DFT results

| crystal | symmetry | functional | remark | result |
|---|---|---|---|---|
| monoclinic Ti$_8$C$_2$N$_3$ | C2/m | r2SCAN | - | net moment 0.00 μB per formula unit |
| tetragonal Co$_2$TeO$_6$ | P4$_2$/mnm | r²SCAN+U | - | net moment per formula unit 0.00 μB |
| tetragonal LaAlN$_2$ | I$\bar{4}$2d | r²SCAN+rVV10 | - | net magnetic moment per formula unit 0.00 μB |
| corundum-type V2O3 | R-3c | PBEsol+U | other calculations of this phase find no net moment | magnetic moment per formula unit 4.0 μB |